First-principles data

| formula | symmetry | theory | result |
|---|---|---|---|
| HfZrAs3Se | P4mm | GGA-PBE | unit cell volume 117.2 Å³; number of atoms in the cell 6; volume per atom 19.53 Å³ |
| Zr2GeSiO8 | R3m | PET-OMat-S (machine-learned potential) | cell volume (hexagonal axes) 896.1 Å³; number of atoms in the cell 36 |
| MgHg2Be2Te5 | Imm2 | GGA-PBEsol | unit cell volume 580.0 Å³; number of atoms in the cell 20 |
| NaLa3Al6Th4Si6O10 | R3m | r²SCAN | unit cell volume (hexagonal axes) 1638 Å³; number of atoms in the cell 90; volume per atom 18.20 Å³ |